KAgCr2O7 (space group Pnma)
functional: r2SCAN
electron effective mass: 4.90 m₀

Ca2ScPt4Ga3 (space group P-4m2)
functional: r2SCAN
zz component of the Ca electric-field-gradient tensor in its principal axis system: 1.14 ×10²¹ V/m²
electric field gradient asymmetry η at the calcium nucleus: 0.03
unsigned quadrupole coupling constant (QCC) of Ca: 1.13 MHz
position of the highest-frequency peak in the calcium NQR spectrum: 0.242 MHz
zz component of the Sc electric-field-gradient tensor in its principal axis system: 1.02 ×10²¹ V/m²
electric field gradient asymmetry η at the scandium nucleus: 0.00

Sr2NCl3 (space group C2/m)
functional: r2SCAN+rVV10
b-axis electron effective mass: 7.7 m₀
effective electron mass at 2° to the ab-plane normal: 8.6 m₀
electron effective mass in a direction tilted 2 degrees from the a axis: 26 m₀

NiCuP (space group F-43m)
functional: r2SCAN
Ni 3d PDOS at EF (states/eV/Ni atom): 0.78
Cu 3d PDOS at EF (states/eV/Cu atom): 0.18
P 3p PDOS at EF (states/eV/P atom): 0.49

Ag(110) (Fm-3m)/YAlO3(100) (Pnma) junction
functional: r2SCAN+rVV10
remark: this method failed a lab check: work of separation
W_sep: 1.02 J/m^2

C11H14N2O7S (space group P21)
functional: r2SCAN+rVV10 shifted to the HSE06 gap
RI (long-wavelength limit): 1.67
ion-clamped dielectric constant: 2.80
n(589 nm): 1.70
birefringence Δn at long wavelengths: 0.188
optical birefringence at 589 nm: 0.213
constringence: 37

K2SnAsH (space group P21/m)
functional: r2SCAN+rVV10
hole effective mass along the c axis: 0.29 m₀
effective mass of holes normal to the (100) plane: 1.4 m₀
mh* along b: 1.7 m₀

LaRu2(111) (Fd-3m)/Ti2AlC(0001) (P63/mmc) junction
functional: r2SCAN+rVV10
W_sep: 3.02 J/m^2
minimum interfacial distance: 2.55 Å
contact potential difference Φ(LaRu2) − Φ(Ti2AlC): -2.04 eV

CoTiW2S6 (space group Pmmn)
functional: r2SCAN+rVV10
crystallographic density Dx: 6.81 g/cm³
E_hull (compound itself excluded from the hull): 47 meV per atom
E_coh: 5.50 eV atom⁻¹
D(EF): 0.15 per eV per atom

zinc-blende BN, temperature: 300, grain: 2
functional: r2SCAN+rVV10
κL,c(300 K) from DFT (r2SCAN) + phonon BTE: 867.82 W/(m K)
experiment: thermal conductivity = 6 W/(cm K), or 600 W/(m K) (cubic, 300 K)

Heusler Co2MnGa (space group Fm-3m), Al substituting for Co, 1 in 16
functional: PBEsol
mean density of states in a window of roughly ±0.4 eV centred on EF: 0.641 states/eV per atom
spin polarization ratio near the Fermi energy: 53.75 %
total spin magnetic moment of the cell: 32.4 μ_B
largest single-site spin moment (m_max): 2.690 μ_B

Au6Pd (space group P4/mmm)
functional: SevenNet-l3i5 (machine-learned potential)
frequency of the lowest Γ-point optical mode (negative values denote imaginary frequencies): 48.13 cm-1

LiTlFeBr4 (space group I-4)
functional: r2SCAN+U+rVV10
magnitude of ms(Fe) with SOC: 3.57 μ_B

Ca3AsCl3 (space group Pm-3m), As antisite on the Cl site
functional: r2SCAN+rVV10 with HSE06 band edges
emission FWHM at room temperature for electron capture in charge state 0: 0.38 eV

Mg2Cd3S4Se (space group Imm2), under biaxial strain of +1.5% in the (001) plane
functional: r2SCAN
frequency of the lowest Γ-point optical mode (negative values denote imaginary frequencies): 42.67 cm-1
average ε∞: 4.848
long-wavelength index of refraction (isotropic average): 2.202

Y2Mg (space group P4/mmm)
functional: r2SCAN
unscreened intraband plasma energy: 2.61 eV
minimum unscreened ħω_p over polarizations: 1.13 eV
energy of the lowest plasmon mode: 11.78 eV
absorptance averaged over the solar spectrum in the opaque limit: 45 %
fraction of daylight transmitted by a 10-nm-thick film: 30 %
width of the hyperbolic frequency range: 0.00 eV

BaSr2As4 (space group Fdd2)
functional: r2SCAN+rVV10
zz component of the Ba electric-field-gradient tensor in its principal axis system: 5.25 ×10²¹ V/m²
electric field gradient asymmetry η at the barium nucleus: 0.28
unsigned quadrupole coupling constant (QCC) of Ba: 29.9 MHz
position of the highest-frequency peak in the barium NQR spectrum: 15.2 MHz
zz component of the Sr electric-field-gradient tensor in its principal axis system: -2.99 ×10²¹ V/m²
electric field gradient asymmetry η at the strontium nucleus: 0.56

NiAs-type MgTe (space group P63/mmc), conduction-band electrons
functional: HSE06 + spin-orbit coupling
thermoelectric power at room temperature and a carrier density of 1e+18 cm⁻³: -390 uV/K
thermoelectric power at room temperature and a carrier density of 1e+19 cm⁻³: -201 uV/K
thermoelectric power at room temperature and a carrier density of 1e+20 cm⁻³: -62 uV/K

In(NO3)3 (space group Cc), In-site Mg
functional: DD-RSH-CAM
remark: further charges may be stable
trap level Et − Ev (0/-): 2.69 eV
trap depth Ec − Et (0/-): 6.43 eV

Ta4V6SnSi (space group P-3m1)
functional: PET-OMat-S (machine-learned potential)
remark: without LO-TO splitting
highest Γ-point phonon frequency: 407 cm-1

TiCuAl2 (space group P4/mmm)
functional: r2SCAN
interband ε2 averaged over 800–2500 nm: 30

Ca2PtSi3 (space group P6/mmm)
functional: r2SCAN
shortest Si–Si bond length: 2.35 Å
minimum Pt–Si interatomic distance: 2.37 Å
minimum Ca–Pt interatomic distance: 3.18 Å
minimum Ca–Si interatomic distance: 3.18 Å

AlGaTe2 (space group P4/mmm), 3 + 3 superlattice
functional: HSE06
remark: doubtful: it includes the strain energy of another functional's geometry
E_f: -0.26 eV atom⁻¹

H10B2N2 (space group Pc)
functional: G₀W₀@r2SCAN
theoretical Eg^QP (G₀W₀): 9.67 eV

Hg2ZnTe3 (space group Cc)
functional: r2SCAN+rVV10
energy above the convex hull: 5 meV per atom
E_coh: 2.06 eV atom⁻¹
crystallographic density Dx: 7.28 g/cm³
ΔEf with SOC: -0.290 eV atom⁻¹

K3DyBi2Se6 (space group C2/m)
functional: r2SCAN+rVV10
remark: 4f levels left out
theoretical energy band gap: 2.21 eV

Ta2Se(001) (P4/nmm)/Rh2P(111) (Fm-3m) junction
functional: r2SCAN+rVV10
W_sep: 1.23 J/m^2
minimum interfacial distance: 2.46 Å
contact potential difference Φ(Ta2Se) − Φ(Rh2P): -1.01 eV

NbB2(11-20) (P6/mmm)/HgCdO2(100) (C2/m) junction
functional: r2SCAN+rVV10
minimum interfacial distance: 1.37 Å
interface dipole barrier: -0.05 eV

Sr4CaO5 (space group I4/m), interstitial H, in the growth that favours it most
functional: r2SCAN with HSE06 band edges
ΔEf(q = +1) with the Fermi energy at the VBM: -1.33 eV
ΔEf(q = -1) with the Fermi energy at the VBM: 5.38 eV

a-SiO2/(In,Sc)Ox/a-HfO2 (In:Sc = 50:50 in the interlayer)
functional: r2SCAN
remark: a learned potential made the glass
threshold voltage shift: -0.080 V
increase in stack thickness: 2.23 Å
formation energy E_f per cation (crystalline oxide reference): 0.315 eV

Na2CdGe2Se6 (space group Cc)
functional: r2SCAN+rVV10
E_f: -0.71 eV atom⁻¹

cubic spinel CuRh2O4
functional: r2SCAN+U
magnetic moment per atom: 0.14 Bohr magnetons per atom